Computed values

Crystal, Space group, System, Theory, Remark, Result
KRu2O8, C2/m, -, HSE06, -, calculated band gap in one spin channel 3.68 eV
monoclinic Fr2Ga2As2O, No. 12, -, r2SCAN, -, lowest optical phonon frequency at Γ (imaginary shown as negative) 37.70 1/cm
triclinic Ca2Sn3Al, No. 1, -, PBEsol, -, volume 26.0 A^3/atom
cubic Ni2GaO4, No. 227, -, r2SCAN+U, -, partial DOS of Ni 3d states at E_F per eV and Ni atom 0.38; partial DOS of Ga 4s states at E_F per eV and Ga atom 0.002; partial DOS of Ga 4p states at E_F per eV and Ga atom 0.009; partial DOS of O 2p states at E_F per eV and O atom 0.47
rhombohedral LaPt2Ga, No. 166, -, r2SCAN, -, volume 20.9 A^3/atom
rhombohedral Ba4ZrO6, No. 167, -, r2SCAN, -, total (electronic + ionic) dielectric constant 26.0
tetragonal CHN, No. 107, -, HSE06+BSE, -, lowest direct exciton binding energy 4.710 eV; excitation energy of the lowest-lying bright excitonic state 5.003 eV; n at 589 nm including e–h interaction 1.597
hexagonal WSi2, -, negative charge carriers (e⁻), r2SCAN with spin–orbit coupling, "The undoped crystal's own electrons and holes change the coefficient by 10 μV/K or more up to 10¹⁹ per cm³ at 300 K, up to 10²⁰ at 600 K and up to 10²⁰ at 900 K, and the second set's often at heavier doping and lower temperature too. Those values, of which some even have their sign reversed, hang on the gap, and on giving electrons and holes the same relaxation time. HSE06 gives these bands a gap of 0.41 eV", "(PF/τ)_max (300 K, abs(S) ≥ 100 μV/K) 7.7 ×10¹⁰ W/(m K² s)"